{"formula": "amorphous Fe74Co8B18", "xc": "r2SCAN", "remark": "a learned potential made the glass", "mass per unit volume [g/cm^3]": 7.473, "CN_avg": 12.365, "bond length (mean) [angstrom]": 2.486, "formation energy [eV atom⁻¹]": 0.024}
{"formula": "ZnGa10O16", "sg": "No. 160", "xc": "r2SCAN", "crystal density [g/cm^3]": 6.01, "energy relative to competing phases [meV per atom]": 22, "atomization energy per atom [eV atom⁻¹]": 4.79}
{"formula": "Sc2NbO5", "sg": "C2/m", "xc": "r2SCAN", "crystal density [g/cm^3]": 4.15, "energy relative to competing phases [meV per atom]": 101, "atomization energy per atom [eV atom⁻¹]": 6.97}
{"formula": "Hg3GeS2Se2", "sg": "No. 65", "xc": "r2SCAN", "crystal density [g/cm^3]": 8.480, "mean distance to the closest neighbouring atom [angstrom]": 2.730, "unit-cell parameter a [angstrom]": 7.862, "b [angstrom]": 11.39, "lattice parameter c [angstrom]": 3.921, "mean bond length between the Hg site and its 6 nearest neighbours [angstrom]": 2.835}
{"formula": "Co5Al", "sg": "No. 65", "xc": "r2SCAN", "crystal density [g/cm^3]": 7.88, "energy relative to competing phases [meV per atom]": 28, "atomization energy per atom [eV atom⁻¹]": 4.69, "DOS at EF [per eV per atom]": 0.77}
{"formula": "amorphous In90W10 oxide", "xc": "r²SCAN+rVV10", "remark": "a learned potential made the glass", "volumetric mass density [g/cm^3]": 6.99}
{"formula": "BeSnAsP", "sg": "No. 9", "xc": "r2SCAN", "crystal density [g/cm^3]": 4.61, "energy relative to competing phases [meV per atom]": 5, "atomization energy per atom [eV atom⁻¹]": 3.59}
{"formula": "cubic perovskite rubidium calcium hydride", "xc": "r2SCAN", "crystal density [g/cm^3]": 2.32, "energy relative to competing phases [meV per atom]": 9, "atomization energy per atom [eV atom⁻¹]": 2.46}
{"formula": "Sr2Pd3Ge4Si", "sg": "P-4m2", "xc": "r2SCAN", "crystal density [g/cm^3]": 6.83}
{"formula": "amorphous La49Ti23Zr16Sc12 oxide", "xc": "r²SCAN+rVV10", "remark": "a learned potential made the glass", "volumetric mass density [g/cm^3]": 5.47}
{"formula": "LiIrS2", "sg": "No. 166", "xc": "r2SCAN", "crystal density [g/cm^3]": 6.807, "mean distance to the closest neighbouring atom [angstrom]": 2.466, "unit-cell parameter a [angstrom]": 3.606, "lattice parameter c [angstrom]": 17.11, "mean bond length between the Li site and its 6 nearest neighbours [angstrom]": 2.661}
{"formula": "CuZr2N3", "sg": "R-3m", "xc": "r2SCAN", "crystal density [g/cm^3]": 6.03, "energy relative to competing phases [meV per atom]": 36, "atomization energy per atom [eV atom⁻¹]": 6.31}